Simulation summary

Y3Au7Ge4 (C2/m) by r2SCAN => ħω_p 3.44 eV, r.m.s. Fermi speed 5.93 ×10⁵ m/s, ρλ 26.1 ×10⁻¹⁶ Ω m², ħω_p,min 2.87 eV, plasma frequency along the direction where it is highest 4.15 eV, ρλ along the most favorable axis 18.4 ×10⁻¹⁶ Ω m²
TiPdNiSn (F-43m) by PBEsol => lowest optical-branch frequency at the BZ center (negative for an imaginary mode) 87.91 cm⁻¹
K2AgMnCl6 (No. 12) by r2SCAN+U+rVV10 => volume 24.6 Å³/atom
Ti0.69Ge0.21Hf0.1Ox glass by r2SCAN with HSE06's shift (remark: a learned potential made the glass) => calculated Tauc band gap 4.192 eV, index of refraction (n) for 633 nm light 2.211